We ran r²SCAN on Cu5O2(PO4)2 [P-1] and found that its average on-site force constant of Cu is 203 N/m, its average on-site force constant of P is 949 N/m and its average on-site force constant of O is 314 N/m.

We ran r²SCAN on monoclinic K₂Zn₃O₄ [C2/c, monoclinic] and found that its average on-site force constant of K is 48 N/m, its average on-site force constant of Zn is 177 N/m and its average on-site force constant of O is 160 N/m.